DFT results

compound & symmetry & method & result \\
\hline
MnFe$_{5}$Ga$_{4}$ & P4/mmm & PET-OMat-S (machine-learned potential) & unit cell volume (10 atoms) 118.5 Å³ \\
CsCl-type CsI & Pm$\bar{3}$m & TPSS & unit cell volume (2 atoms) 101.5 Å³ \\
AgGaS2 & Fd-3m & r²SCAN & cell volume 1129 Å³; number of formula units Z 16 \\
CaPbHfZrO6 & Cm & SevenNet-l3i5 (machine-learned potential) & unit cell volume 277.1 Å³; number of formula units Z 2 \\
TaSiSb & P4/nmm & r²SCAN & conventional cell volume 109.1 Å³; number of formula units Z 2 \\
Pd$_{3}$Pt$_{2}$NiGe$_{3}$ & Pm & r²SCAN & unit cell volume 132.2 Å³; number of formula units Z 1 \\
barite-type PbSO$_{4}$ & - & HSE & unit cell volume (Z = 4) 330.7 Å³ \\
Sc$_{3}$Zn$_{2}$In & P4/mmm & DFT-LDA & unit cell volume 109.8 Å³; number of formula units Z 1 \\
MgHgSn2P4 & I-4 & PBEsol+D3 & cell volume V 391.8 Å³; number of formula units Z 2; volume per atom 24.49 Å³ \\
marcasite FeTe$_{2}$ & - & mBEEF & unit cell volume (Z = 2) 123.3 Å³ \\
ZrTiSn & P6$_{3}$/mmc & r²SCAN & unit cell volume (6 atoms) 120.1 Å³ \\
La$_{2}$RhS & Cmcm & r²SCAN+rVV10 & unit-cell volume (16 atoms) 394.6 Å³; volume per atom 24.66 Å³ \\
Bi$_{4}$Te$_{3}$Se$_{3}$ & Cm & optB86b-vdW & cell volume (20 atoms) 636.8 Å³; volume per atom 31.84 Å³ \\
c-Zr$_{3}$N$_{4}$ & I$\bar{4}$3d & SevenNet-l3i5 (machine-learned potential) & unit cell volume 316.3 Å³; number of formula units Z 4; volume per atom 11.30 Å³ \\
Cu$_{5}$Sn & R32 & HSEsol & unit cell volume (hexagonal axes, 18 atoms) 235.2 Å³ \\
K$_{2}$ReF$_{6}$ & Fm$\bar{3}$m & GGA-PBE & cell volume V (36 atoms) 641.5 Å³ \\